DFT results

## MgCdZn$_2$S$_4$ in No. 160
LDA results
hole mass (harmonic mean over directions): 0.496 m_e